1. trigonal BaSr2Sb2 (P-3m1), n-type carriers: HSE06 + spin-orbit coupling maximum power factor divided by relaxation time at 300 K 9.6 ×10¹⁰ W/(m K² s), maximum power factor divided by relaxation time at 600 K 26 ×10¹⁰ W/(m K² s), maximum power factor divided by relaxation time at 900 K 41 ×10¹⁰ W/(m K² s)
2. BaAu2SnSeS3 (P1), electrons: HSE06 + spin-orbit coupling largest ratio of power factor to scattering time at 300 K with a thermopower of at least 100 μV/K in magnitude 2.5 ×10¹⁰ W/(m K² s), largest ratio of power factor to scattering time at 600 K with a thermopower of at least 100 μV/K in magnitude 8.1 ×10¹⁰ W/(m K² s)
3. tetragonal Ag2InAlSe4 (I-4), hole-type charge carriers: HSE06 + spin-orbit coupling maximum power factor divided by relaxation time at 300 K 12 ×10¹⁰ W/(m K² s), maximum power factor divided by relaxation time at 600 K 31 ×10¹⁰ W/(m K² s), maximum power factor divided by relaxation time at 900 K 44 ×10¹⁰ W/(m K² s)
4. orthorhombic PtSiSb (Pbca), n-type carriers: HSE06 + spin-orbit coupling maximum power factor divided by relaxation time at 300 K 8.8 ×10¹⁰ W/(m K² s), maximum power factor divided by relaxation time at 600 K 25 ×10¹⁰ W/(m K² s), maximum power factor divided by relaxation time at 900 K 44 ×10¹⁰ W/(m K² s)
5. Cu2InAlSeS3 (P1), electrons: r2SCAN + spin-orbit coupling maximum power factor divided by relaxation time at 300 K 1.7 ×10¹⁰ W/(m K² s), maximum power factor divided by relaxation time at 600 K 4.5 ×10¹⁰ W/(m K² s), maximum power factor divided by relaxation time at 900 K 8.1 ×10¹⁰ W/(m K² s)
6. orthorhombic Rb2SiAs2 (Ibam), n-type carriers: r2SCAN + spin-orbit coupling maximum power factor divided by relaxation time at 300 K 16 ×10¹⁰ W/(m K² s), maximum power factor divided by relaxation time at 600 K 37 ×10¹⁰ W/(m K² s), maximum power factor divided by relaxation time at 900 K 53 ×10¹⁰ W/(m K² s)
7. 2H-molybdenum disulfide, hole-type charge carriers: HSE06 + spin-orbit coupling largest ratio of power factor to scattering time at 900 K with a thermopower of at least 100 μV/K in magnitude 19 ×10¹⁰ W/(m K² s)
8. orthorhombic CaRh2O4 (Pnma), hole-type charge carriers: r2SCAN + spin-orbit coupling (remark: The undoped crystal's own electrons and holes change the coefficient by 10 μV/K or more up to 10¹⁹ per cm³ at 900 K, and the second set's often at heavier doping and lower temperature too. Those values, of which some even have their sign reversed, hang on the gap, and on giving electrons and holes the same relaxation time. r2SCAN usually makes a gap too narrow. HSE06 gives these bands a gap of 2.76 eV; The holes are so heavy that they may hop rather than move in bands, which the calculation assumes) maximum power factor divided by relaxation time at 300 K 8.0 ×10¹⁰ W/(m K² s), maximum power factor divided by relaxation time at 600 K 10 ×10¹⁰ W/(m K² s), maximum power factor divided by relaxation time at 900 K 9.0 ×10¹⁰ W/(m K² s)
9. InGeTe3 (P-31m), holes: HSE06 + spin-orbit coupling maximum power factor divided by relaxation time at 300 K 13 ×10¹⁰ W/(m K² s), maximum power factor divided by relaxation time at 600 K 33 ×10¹⁰ W/(m K² s), maximum power factor divided by relaxation time at 900 K 49 ×10¹⁰ W/(m K² s)
10. 2H-LiNbS2, hole-type charge carriers: HSE06 + spin-orbit coupling maximum power factor divided by relaxation time at 300 K 4.7 ×10¹⁰ W/(m K² s), maximum power factor divided by relaxation time at 900 K 32 ×10¹⁰ W/(m K² s)
11. Cu2CdGeTe4 (I-42m), holes: HSE06 + spin-orbit coupling largest ratio of power factor to scattering time at 600 K with a thermopower of at least 100 μV/K in magnitude 14 ×10¹⁰ W/(m K² s), largest ratio of power factor to scattering time at 900 K with a thermopower of at least 100 μV/K in magnitude 30 ×10¹⁰ W/(m K² s)
12. orthorhombic SrLa3MgAlO8 (Amm2), hole-type charge carriers: r2SCAN + spin-orbit coupling maximum power factor divided by relaxation time at 300 K 20 ×10¹⁰ W/(m K² s), maximum power factor divided by relaxation time at 600 K 38 ×10¹⁰ W/(m K² s), maximum power factor divided by relaxation time at 900 K 50 ×10¹⁰ W/(m K² s)
13. monoclinic SrSnV2O8 (C2/c), hole-type charge carriers: r2SCAN + spin-orbit coupling maximum power factor divided by relaxation time at 300 K 11 ×10¹⁰ W/(m K² s), maximum power factor divided by relaxation time at 600 K 19 ×10¹⁰ W/(m K² s), maximum power factor divided by relaxation time at 900 K 21 ×10¹⁰ W/(m K² s)
14. monoclinic LaAg(CO3)2 (C2/c), n-type carriers: HSE06 + spin-orbit coupling maximum power factor divided by relaxation time at 300 K 3.9 ×10¹⁰ W/(m K² s), maximum power factor divided by relaxation time at 600 K 11 ×10¹⁰ W/(m K² s), maximum power factor divided by relaxation time at 900 K 17 ×10¹⁰ W/(m K² s)
15. tetragonal WO3 (tungsten trioxide) (P-42_1m), n-type carriers: HSE06 + spin-orbit coupling maximum power factor divided by relaxation time at 300 K 13 ×10¹⁰ W/(m K² s), maximum power factor divided by relaxation time at 600 K 28 ×10¹⁰ W/(m K² s), maximum power factor divided by relaxation time at 900 K 42 ×10¹⁰ W/(m K² s)
16. orthorhombic Sc2S3 (scandium(III) sulfide) (Fddd), hole-type charge carriers: r2SCAN + spin-orbit coupling largest ratio of power factor to scattering time at 300 K with a thermopower of at least 100 μV/K in magnitude 8.0 ×10¹⁰ W/(m K² s)
17. Zn2GeSiN4 (P21), holes: r2SCAN + spin-orbit coupling maximum power factor divided by relaxation time at 300 K 30 ×10¹⁰ W/(m K² s), maximum power factor divided by relaxation time at 600 K 47 ×10¹⁰ W/(m K² s), maximum power factor divided by relaxation time at 900 K 51 ×10¹⁰ W/(m K² s)
18. hexagonal YInSeS (P-6m2), hole-type charge carriers: r2SCAN + spin-orbit coupling (remark: The undoped crystal's own electrons and holes change the coefficient by 10 μV/K or more up to 10¹⁸ per cm³ at 900 K, and the second set's often at heavier doping and lower temperature too. Those values hang on the gap, and on giving electrons and holes the same relaxation time. r2SCAN usually makes a gap too narrow. HSE06 gives these bands a gap of 1.16 eV) maximum power factor divided by relaxation time at 300 K 2.5 ×10¹⁰ W/(m K² s), maximum power factor divided by relaxation time at 600 K 6.4 ×10¹⁰ W/(m K² s)
19. monoclinic Na2HPO3 (sodium phosphite) (P2_1/c), n-type carriers: r2SCAN + spin-orbit coupling maximum power factor divided by relaxation time at 300 K 7.9 ×10¹⁰ W/(m K² s), maximum power factor divided by relaxation time at 600 K 16 ×10¹⁰ W/(m K² s), maximum power factor divided by relaxation time at 900 K 21 ×10¹⁰ W/(m K² s)
20. AgIn2PSe2 (I-4m2), electrons: HSE06 + spin-orbit coupling maximum power factor divided by relaxation time at 300 K 1.2 ×10¹⁰ W/(m K² s), maximum power factor divided by relaxation time at 600 K 3.2 ×10¹⁰ W/(m K² s), maximum power factor divided by relaxation time at 900 K 5.8 ×10¹⁰ W/(m K² s)
21. Na2CdSnS4 (I-4), holes: r2SCAN + spin-orbit coupling largest ratio of power factor to scattering time at 300 K with a thermopower of at least 100 μV/K in magnitude 5.5 ×10¹⁰ W/(m K² s)
22. tetragonal In3AlSb4 (I-42m), n-type carriers: r2SCAN + spin-orbit coupling (remark: The undoped crystal's own electrons and holes change the coefficient by 10 μV/K or more up to 10¹⁸ per cm³ at 900 K, and the second set's often at heavier doping and lower temperature too. Those values hang on the gap, and on giving electrons and holes the same relaxation time. r2SCAN usually makes a gap too narrow. HSE06 gives these bands a gap of 0.64 eV) largest ratio of power factor to scattering time at 300 K with a thermopower of at least 100 μV/K in magnitude 0.67 ×10¹⁰ W/(m K² s)
23. monoclinic lithium metavanadate (C2/c), n-type carriers: r2SCAN + spin-orbit coupling (remark: The electrons are so heavy that they may hop rather than move in bands, which the calculation assumes) maximum power factor divided by relaxation time at 300 K 8.5 ×10¹⁰ W/(m K² s), maximum power factor divided by relaxation time at 600 K 11 ×10¹⁰ W/(m K² s), maximum power factor divided by relaxation time at 900 K 13 ×10¹⁰ W/(m K² s)
24. La2Pd2O5 (P42/m), electrons: HSE06 + spin-orbit coupling maximum power factor divided by relaxation time at 300 K 9.5 ×10¹⁰ W/(m K² s), maximum power factor divided by relaxation time at 600 K 18 ×10¹⁰ W/(m K² s), maximum power factor divided by relaxation time at 900 K 22 ×10¹⁰ W/(m K² s)
25. ZnIn2SnSb4 (I-42m), electrons: r2SCAN + spin-orbit coupling (remark: The undoped crystal's own electrons and holes change the coefficient by 10 μV/K or more up to 10¹⁹ per cm³ at 600 K and up to 10¹⁹ at 900 K, and the second set's often at heavier doping and lower temperature too. Those values hang on the gap, and on giving electrons and holes the same relaxation time. r2SCAN usually makes a gap too narrow. HSE06 gives these bands a gap of 0.22 eV) maximum power factor divided by relaxation time at 300 K 5.2 ×10¹⁰ W/(m K² s), maximum power factor divided by relaxation time at 600 K 20 ×10¹⁰ W/(m K² s), maximum power factor divided by relaxation time at 900 K 40 ×10¹⁰ W/(m K² s)
26. SrPdF4 (I4/mcm), electrons: HSE06 + spin-orbit coupling maximum power factor divided by relaxation time at 300 K 13 ×10¹⁰ W/(m K² s), maximum power factor divided by relaxation time at 600 K 25 ×10¹⁰ W/(m K² s), maximum power factor divided by relaxation time at 900 K 28 ×10¹⁰ W/(m K² s)
27. trigonal Zn2GeF6 (P-31m), n-type carriers: HSE06 + spin-orbit coupling largest ratio of power factor to scattering time at 900 K with a thermopower of at least 100 μV/K in magnitude 17 ×10¹⁰ W/(m K² s)
28. Tl3TaSe4 (I-43m), electrons: HSE06 + spin-orbit coupling largest ratio of power factor to scattering time at 300 K with a thermopower of at least 100 μV/K in magnitude 5.6 ×10¹⁰ W/(m K² s)
29. spinel MgRh2O4 (Fd-3m), n-type carriers: r2SCAN + spin-orbit coupling maximum power factor divided by relaxation time at 300 K 20 ×10¹⁰ W/(m K² s), maximum power factor divided by relaxation time at 600 K 51 ×10¹⁰ W/(m K² s), maximum power factor divided by relaxation time at 900 K 83 ×10¹⁰ W/(m K² s)
30. Ba3CaSb2O9 (C2/c), holes: HSE06 + spin-orbit coupling (remark: The holes are so heavy that they may hop rather than move in bands, which the calculation assumes) maximum power factor divided by relaxation time at 300 K 11 ×10¹⁰ W/(m K² s), maximum power factor divided by relaxation time at 600 K 14 ×10¹⁰ W/(m K² s), maximum power factor divided by relaxation time at 900 K 17 ×10¹⁰ W/(m K² s)
31. triclinic ScSeS (P-1), hole-type charge carriers: HSE06 + spin-orbit coupling maximum power factor divided by relaxation time at 300 K 15 ×10¹⁰ W/(m K² s), maximum power factor divided by relaxation time at 600 K 36 ×10¹⁰ W/(m K² s), maximum power factor divided by relaxation time at 900 K 59 ×10¹⁰ W/(m K² s)
32. rhombohedral ScIn3S6 (R3), hole-type charge carriers: HSE06 + spin-orbit coupling maximum power factor divided by relaxation time at 300 K 16 ×10¹⁰ W/(m K² s), maximum power factor divided by relaxation time at 600 K 39 ×10¹⁰ W/(m K² s), maximum power factor divided by relaxation time at 900 K 50 ×10¹⁰ W/(m K² s)